Computed values

According to r2SCAN meta-GGA, Fe4 Ge6 Sc1 in Fmm2 has a Sc 3d partial density of states at the Fermi level per eV per Sc atom of 0.075, a Fe 3d partial density of states at the Fermi level per eV per Fe atom of 0.24, a Ge 4s partial density of states at the Fermi level per eV per Ge atom of 0.003 and a Ge 4p partial density of states at the Fermi level per eV per Ge atom of 0.029.
According to r2SCAN meta-GGA, Ca1 Cu1 In4 in Cmcm has a Ca 3d partial density of states at the Fermi level per eV per Ca atom of 0.27, a Cu 3d partial density of states at the Fermi level per eV per Cu atom of 0.064, an In 5s partial density of states at the Fermi level per eV per In atom of 0.086 and an In 5p partial density of states at the Fermi level per eV per In atom of 0.23.